{"compound": "YCo2Al2", "space_group": "I4/mmm", "method": "vdW-DF-cx", "conventional cell volume (Z = 2) [Å³]": 156.7}
{"compound": "Na2CuBe3P3", "space_group": "Imm2", "method": "r2SCAN+rVV10", "volume of the conventional unit cell [Å³]": 263.0, "number of formula units Z": 2}
{"compound": "ScCd3AlO6", "space_group": "R3m", "method": "PBEsol", "cell volume V (hexagonal axes) [Å³]": 438.1, "number of atoms in the cell": 33}
{"compound": "cubic CrN", "method": "PBEsol", "remark": "not the ground state", "volume of the conventional unit cell (8 atoms) [Å³]": 66.88}
{"compound": "Zn2SnGeO6", "space_group": "R3", "method": "vdW-DF", "unit cell volume (hexagonal axes) [Å³]": 342.8, "number of formula units Z": 3}
{"compound": "RbNdS2", "space_group": "R-3m", "method": "PET-OMat-S (machine-learned potential)", "unit cell volume (hexagonal axes, 12 atoms) [Å³]": 358.0}
{"compound": "MnTe2", "space_group": "Pa-3", "method": "PBEsol", "unit-cell volume (Z = 4) [Å³]": 247.2}
{"compound": "CuCo2MnGe2", "space_group": "P-3m1", "method": "PET-OMat-S (machine-learned potential)", "cell volume V [Å³]": 74.69, "number of atoms in the cell": 6}
{"compound": "TiRhAs", "space_group": "Pnma", "method": "r2SCAN+rVV10", "volume of the unit cell (12 atoms) [Å³]": 177.7}
{"compound": "Li3MoO3F3", "space_group": "R3", "method": "PET-OMAD-S (machine-learned potential)", "unit cell volume (hexagonal axes) [Å³]": 306.7, "number of atoms in the cell": 30}
{"compound": "SbGa3P3As", "space_group": "R3m", "method": "PET-OMat-S (machine-learned potential)", "cell volume (hexagonal axes, Z = 3) [Å³]": 570.5}
{"compound": "DyTlPo2", "space_group": "R-3m", "method": "r2SCAN+rVV10", "cell volume (hexagonal axes) [Å³]": 431.2, "number of atoms in the cell": 12, "volume per atom [Å³]": 35.93}
{"compound": "BaIr2O5", "space_group": "P4/mmm", "method": "r²SCAN", "volume of the conventional unit cell (Z = 1) [Å³]": 102.9}
{"compound": "V3W3Ge2", "space_group": "R32", "method": "PBEsol", "volume of the unit cell (hexagonal axes) [Å³]": 335.9, "number of atoms in the cell": 24}
{"compound": "NaAsF6", "space_group": "R-3", "method": "CHGNet 0.3.0 (machine-learned potential)", "cell volume (hexagonal axes, Z = 3) [Å³]": 353.1}
{"compound": "InAl5N6", "space_group": "Cm", "method": "revTPSS", "unit cell volume (Z = 2) [Å³]": 271.2}